With r2SCAN+rVV10, we obtain for amorphous 54.7ZnO·33.5SiO$_2$·11.7In$_2$O$_3$ (remark: a learned potential made the glass) a constant-volume specific heat (harmonic approximation, 500 K) of 0.596 J g⁻¹ K⁻¹ and a constant-volume specific heat (harmonic approximation, 600 K) of 0.620 J g⁻¹ K⁻¹. Calculations on amorphous 41.4HfO$_2$·14.9La$_2$O$_3$·29.9SiO$_2$·13.8TiO$_2$ with r2SCAN+rVV10 (remark: a learned potential made the glass) yield a constant-volume specific heat (harmonic approximation, 100 K) of 0.155 J g⁻¹ K⁻¹, a constant-volume specific heat (harmonic approximation, 150 K) of 0.229 J g⁻¹ K⁻¹, a constant-volume specific heat (harmonic approximation, 200 K) of 0.286 J g⁻¹ K⁻¹, a constant-volume specific heat (harmonic approximation, 250 K) of 0.329 J g⁻¹ K⁻¹, a constant-volume specific heat (harmonic approximation, 300 K) of 0.363 J g⁻¹ K⁻¹ and a constant-volume specific heat (harmonic approximation, 400 K) of 0.407 J g⁻¹ K⁻¹. With r2SCAN+rVV10, we obtain for amorphous 63.9Al$_2$O$_3$·36.1MgO (remark: a learned potential made the glass) a constant-volume specific heat (harmonic approximation, 500 K) of 1.03 J g⁻¹ K⁻¹ and a constant-volume specific heat (harmonic approximation, 600 K) of 1.08 J g⁻¹ K⁻¹. With r2SCAN+rVV10, we obtain for amorphous In$_{15}$Ge$_{21}$Te$_{64}$ (remark: a learned potential made the glass) a constant-volume specific heat (harmonic approximation, 100 K) of 0.177 J g⁻¹ K⁻¹, a constant-volume specific heat (harmonic approximation, 150 K) of 0.197 J g⁻¹ K⁻¹, a constant-volume specific heat (harmonic approximation, 200 K) of 0.206 J g⁻¹ K⁻¹, a constant-volume specific heat (harmonic approximation, 250 K) of 0.210 J g⁻¹ K⁻¹, a constant-volume specific heat (harmonic approximation, 300 K) of 0.213 J g⁻¹ K⁻¹ and a constant-volume specific heat (harmonic approximation, 400 K) of 0.215 J g⁻¹ K⁻¹.